Simulation summary

SrAg$_2$GeS$_2$Se$_2$ [C2] by PBEsol => unit cell volume (16 atoms) 371.8 Å³
wurtzite MgSe [P6$_3$mc] by r2SCAN+rVV10 => unit cell volume (Z = 2) 104.2 Å³
Mg$_2$Cd$_2$Te$_3$Se [C2] by r2SCAN+rVV10 => unit cell volume (16 atoms) 516.2 Å³
diamond cubic Si [Fd-3m] by LDA => unit cell volume 157.5 Å³, number of atoms in the cell 8
Rb$_3$BO$_3$ [R$\bar{3}$c] by PBE => unit cell volume (hexagonal axes) 1061 Å³, number of formula units Z 6
NaBaZr$_2$O$_6$ [P4/mmm] by PBEsol => unit cell volume (10 atoms) 144.0 Å³, volume per atom 14.40 Å³
Pt$_2$Al [Cmc2$_1$] by HSE06 => unit cell volume (12 atoms) 181.2 Å³, volume per atom 15.10 Å³
gamma-La by vdW-DF2 => unit cell volume (2 atoms) 82.91 Å³
Fe$_2$AsP [P2$_1$/m] by PBEsol => unit cell volume 95.20 Å³, number of formula units Z 2
Cu2HgSiTeS3 [Cm] by r2SCAN => unit cell volume 340.2 Å³, number of formula units Z 2
ordered Cd$_{0.5}$Zn$_{0.5}$Se [P3m1] by PET-OMAD-S (machine-learned potential) => unit cell volume 100.8 Å³, number of atoms in the cell 4
Li$_4$Al$_5$O$_8$ [R3m] by r2SCAN => unit cell volume (hexagonal axes) 449.3 Å³, number of atoms in the cell 51
orthorhombic La$_2$Ti$_2$O$_7$ [Cmc2$_1$] by PET-OMat-S+D3(BJ) (machine-learned potential) => unit cell volume (44 atoms) 556.8 Å³
ordered Ga$_{0.75}$Al$_{0.25}$P [P$\bar{4}$m2] by PBEsol => unit cell volume (8 atoms) 161.6 Å³
ScInO$_3$ [P6$_3$/mmc] by PBE => unit cell volume (10 atoms) 131.7 Å³
BaSrICl3 [R3m] by PBEsol => unit cell volume (hexagonal axes, 18 atoms) 609.0 Å³, volume per atom 33.83 Å³